{"compound": "Cs2F12PuZn3", "space_group": "C2/m, no. 12", "method": "r2SCAN+U", "E_above_hull [meV atom⁻¹]": 36, "theoretical density [g cm⁻³]": 5.02}
{"compound": "MoS4W", "space_group": "P-6m2, no. 187", "method": "r2SCAN+rVV10", "E_above_hull [meV atom⁻¹]": 0.0, "cohesive energy E_c [eV/atom]": 5.40, "theoretical density [g cm⁻³]": 6.24, "formation energy per atom including spin-orbit coupling [eV/atom]": -0.941}
{"compound": "Tl3Br5Cl", "space_group": "C2/m", "method": "r2SCAN+rVV10", "E_above_hull [meV atom⁻¹]": 59, "cohesive energy E_c [eV/atom]": 2.47, "theoretical density [g cm⁻³]": 5.86, "formation energy per atom including spin-orbit coupling [eV/atom]": -0.674}
{"compound": "BaGeLi2S2Se2", "space_group": "C2, no. 5", "method": "r²SCAN", "E_above_hull [meV atom⁻¹]": 5, "cohesive energy E_c [eV/atom]": 3.90, "theoretical density [g cm⁻³]": 3.82}
{"compound": "Au2BaSe4Sn", "space_group": "Ama2, no. 40", "method": "r2SCAN+rVV10", "E_above_hull [meV atom⁻¹]": 96, "cohesive energy E_c [eV/atom]": 3.75, "theoretical density [g cm⁻³]": 7.07, "formation energy per atom including spin-orbit coupling [eV/atom]": -0.717}
{"compound": "C15H16N2", "space_group": "P-1, no. 2", "method": "r2SCAN+rVV10", "E_above_hull [meV atom⁻¹]": 139, "cohesive energy E_c [eV/atom]": 4.97, "theoretical density [g cm⁻³]": 1.28}
{"compound": "YCuSe2", "space_group": "Pnma", "method": "r²SCAN", "E_above_hull [meV atom⁻¹]": 13, "cohesive energy E_c [eV/atom]": 4.69, "theoretical density [g cm⁻³]": 5.49, "expt.": "YCuSe2 (trigonal, P-3): density = 5.57 g/cm³ (X-ray)"}
{"compound": "wadeite-type O9Rb2Si3Sn", "method": "r²SCAN", "E_above_hull [meV atom⁻¹]": 0.0, "cohesive energy E_c [eV/atom]": 5.64, "theoretical density [g cm⁻³]": 4.02, "formation energy per atom including spin-orbit coupling [eV/atom]": -2.682}